crystal & space group & system & theory & directionally averaged hole effective mass (harmonic mean) [mₑ] \\
\hline
monoclinic SrCaSnPbTe4 & P2/m & under uniaxial strain of +1% in the [010] direction & r2SCAN & 0.299 \\
monoclinic RuFeP4 & P2/m & - & HSE06 & 0.299 \\